Simulation summary

r2SCAN+U predicts that Fr<sub>2</sub>UNpO<sub>6</sub> in Fm-3m has a net magnetic moment per formula unit of 1.0 μB.

hybrid DFT (HSE06) predicts that V<sub>2</sub>Pd<sub>5</sub> in C2/c (remark: another spin order may be lower) has a total spin moment of 4.45 μB/formula unit.

r2SCAN+U predicts that NiCoF6 in P21/c has a total spin moment of 3.00 μB/formula unit.

r2SCAN+rVV10 predicts that Na2Pd2Sb in Cmce has a net magnetic moment of 0.00 μB per formula unit.

DFT (r2SCAN) predicts that Gd<sub>6</sub>PdAl<sub>2</sub> in Immm has a total spin moment of 0.00 μB per formula unit.

DFT (LDA) gives tetragonal FeTe in P4/nmm (remark: other calculations of this phase find no net moment) a total spin moment of 2.31 μB per formula unit.

r2SCAN+D3(BJ) gives CsTiTe<sub>2</sub> in C2/c a total magnetic moment of 1.0 μB/formula unit.

DFT (r2SCAN) predicts that RbMgCrF<sub>7</sub> in Cmcm (remark: another spin order may be lower) has a magnetic moment of 2.0 μB/formula unit.

r2SCAN+rVV10 predicts that MgZnI<sub>4</sub> in Pnma has a magnetic moment per formula unit of 0.00 μB.

DFT (r2SCAN) gives δ-AuSn in P6<sub>3</sub>/mmc a magnetic moment per formula unit of 0.00 μB.

hybrid DFT (HSE06) predicts that zinc germanium arsenide (ZnGeAs<sub>2</sub>) in P-4m2 has a magnetic moment per formula unit of 0.00 μB.

DFT (r2SCAN) gives iron trigallide (FeGa<sub>3</sub>) in P4<sub>2</sub>/mnm a net magnetic moment of 0.00 μB per formula unit.